Calculated properties

| Formula | Space group | System | Functional | Work function [eV] |
|---|---|---|---|---|
| LaAuGe | - | (11-20) film, about 9 Å thick (on the ordered crystal's own axes), with Cu for the outermost Au | PBEsol | 3.47 |
| vanadium diphosphide (VP2) | C2/m | (001) surface, outermost layer P, subsurface V | r2SCAN | 5.22 |